* LiZrCuAu3 in R3m: MS0 unit cell volume (hexagonal axes) 302.7 Å³, number of formula units Z 3